DFT results

formula & space group & case & theory & result \\
\hline
cubic BaVO3 & - & 3d core orbital of barium, reference: barium, in space group 229 & r²SCAN & electron binding energy with the Fermi level taken as zero 778.29 eV; XPS binding energy shift -2.21 eV; initial-state term of the binding energy shift ΔEB -3.56 eV; final-state screening contribution to the chemical shift 1.34 eV \\
1T'-TaTe2 & C2/m & Te 3d core level, reference: NiTe2, in space group 164 & r²SCAN & electron binding energy with the Fermi level taken as zero 572.37 eV; XPS binding energy shift -0.25 eV; initial-state term of the binding energy shift ΔEB -0.71 eV; final-state screening contribution to the chemical shift 0.46 eV \\
γ′-TaCo3 & - & 2p core orbital of cobalt, reference: CoTe2, in space group 164 & r²SCAN & electron binding energy with the Fermi level taken as zero 778.08 eV; XPS binding energy shift 0.02 eV; initial-state term of the binding energy shift ΔEB 0.36 eV; final-state screening contribution to the chemical shift -0.34 eV \\
Sr2CuMnO3S & P4/nmm & Sr 3d core level, reference: strontium, in space group 225 & r²SCAN & electron binding energy with the Fermi level taken as zero 132.46 eV; XPS binding energy shift -1.74 eV; initial-state term of the binding energy shift ΔEB -2.79 eV; final-state screening contribution to the chemical shift 1.05 eV \\
B2 RhIn & - & 3d core orbital of indium, reference: indium, in space group 139 & r²SCAN & electron binding energy with the Fermi level taken as zero 444.05 eV; XPS binding energy shift 0.15 eV; initial-state term of the binding energy shift ΔEB -0.07 eV; final-state screening contribution to the chemical shift 0.22 eV \\
WTe2 & Pmn2_1, #31 & 3d core orbital of tellurium, reference: NiTe2, in space group 164 & r²SCAN & electron binding energy with the Fermi level taken as zero 572.59 eV; XPS binding energy shift -0.03 eV; initial-state term of the binding energy shift ΔEB -0.56 eV; final-state screening contribution to the chemical shift 0.53 eV \\
Mo2C & Pbcn, #60 & 1s core orbital of carbon & HSE06 & electron binding energy with the Fermi level taken as zero 283.13 eV \\
BaIr2O6 & P-31m, #162 & 3d core orbital of barium, reference: barium, in space group 229 & r²SCAN & electron binding energy with the Fermi level taken as zero 779.32 eV; XPS binding energy shift -1.18 eV; initial-state term of the binding energy shift ΔEB -2.75 eV; final-state screening contribution to the chemical shift 1.57 eV \\